{"formula": "AsSeI", "sg": "P21/m, No. 11", "xc": "rVV10", "cell volume V [Å³]": 186.5, "number of formula units Z": 2}
{"formula": "NbMoGe2", "sg": "P3m1", "xc": "DFT-r2SCAN", "cell volume V [Å³]": 132.3, "number of formula units Z": 2, "volume per atom [Å³]": 16.54}
{"formula": "Ag5PS4", "sg": "Cmc21", "xc": "DFT-PBEsol", "cell volume V (40 atoms) [Å³]": 775.6, "volume per atom [Å³]": 19.39}
{"formula": "Pt8In", "sg": "I4/mmm, No. 139", "xc": "DFT-r2SCAN", "cell volume V (18 atoms) [Å³]": 282.0}
{"formula": "CuAuCdGeTe4", "sg": "I-4, No. 82", "xc": "optB88-vdW", "cell volume V (16 atoms) [Å³]": 508.9}
{"formula": "Na2ZnHfSeS3", "sg": "Cm", "xc": "DFT-PBEsol", "cell volume V [Å³]": 407.8, "number of formula units Z": 2, "volume per atom [Å³]": 25.49}
{"formula": "MnFePt3Ni3", "sg": "P-4m2, No. 115", "xc": "DFT-PBE", "cell volume V [Å³]": 106.1, "number of formula units Z": 1}
{"formula": "Ge2SSe", "sg": "R-3m", "xc": "DFT-PBEsol", "cell volume V (hexagonal axes) [Å³]": 243.2, "number of formula units Z": 3}
{"formula": "CoAg2Ni6Cu6", "sg": "Fmm2, No. 42", "xc": "PET-OMat-S (machine-learned potential)", "cell volume V [Å³]": 726.9, "number of atoms in the cell": 60}
{"formula": "EuAg3Au2", "sg": "Cmmm, No. 65", "xc": "SevenNet-0 (machine-learned potential)", "cell volume V [Å³]": 261.1, "number of atoms in the cell": 12}
{"formula": "BiCuSeO", "sg": "P4/nmm", "xc": "MACE-MPA-0+D3(BJ) (machine-learned potential)", "cell volume V (8 atoms) [Å³]": 136.5}
{"formula": "NaBaZr2O6", "sg": "P4/mmm, No. 123", "xc": "DFT-r2SCAN", "cell volume V (10 atoms) [Å³]": 146.0}
{"formula": "KAlSeTe", "sg": "I212121, No. 24", "xc": "DFT-r2SCAN", "cell volume V (16 atoms) [Å³]": 523.0}
{"formula": "Mn5As4", "sg": "Cmc21, No. 36", "xc": "DFT-r2SCAN", "cell volume V [Å³]": 623.9, "number of atoms in the cell": 36, "volume per atom [Å³]": 17.33}
{"formula": "β-quartz SiO2", "xc": "DFT-PBE", "cell volume V [Å³]": 126.2, "number of formula units Z": 3}
{"formula": "BaFe2O6", "sg": "P-31m, No. 162", "xc": "DFT-HSE06", "remark": "not the ground state", "cell volume V [Å³]": 119.6, "number of atoms in the cell": 9, "volume per atom [Å³]": 13.29}
{"formula": "IrSi3P3", "sg": "Cm, No. 8", "xc": "DFT-r2SCAN", "cell volume V (Z = 2) [Å³]": 233.7}
{"formula": "Y3Co2B2N3", "sg": "I4/mmm", "xc": "DFT-r2SCAN", "cell volume V (Z = 2) [Å³]": 238.0}
{"formula": "SrLa2CoO6", "sg": "P2/m, No. 10", "xc": "r²SCAN+U", "cell volume V [Å³]": 301.8, "number of atoms in the cell": 20, "volume per atom [Å³]": 15.09}
{"formula": "Fe2WO6", "sg": "R3m", "xc": "r²SCAN+U", "cell volume V (hexagonal axes, 54 atoms) [Å³]": 744.7}
{"formula": "Mg2SSe", "sg": "I-42d, No. 122", "xc": "PET-MAD-S 1.6 (machine-learned potential)", "cell volume V [Å³]": 391.6, "number of formula units Z": 4, "volume per atom [Å³]": 24.47}
{"formula": "In8N5P3", "sg": "P3m1", "xc": "DFT-r2SCAN", "cell volume V [Å³]": 303.6, "number of atoms in the cell": 16, "volume per atom [Å³]": 18.98}
{"formula": "TiRh2Al", "sg": "Fm-3m, No. 225", "xc": "LAK", "cell volume V (Z = 4) [Å³]": 232.3}
{"formula": "Bi3O2Se3", "sg": "I4/mmm, No. 139", "xc": "r²SCAN+rVV10", "cell volume V (32 atoms) [Å³]": 721.9}